Calculations on Ac2CoFeO6 (space group P4/mmm, tetragonal) with r2SCAN+U yield a sizes of spin moments (with spin-orbit coupling, Co) of 0.21 μB and a sizes of spin moments (with spin-orbit coupling, Fe) of 3.89 μB.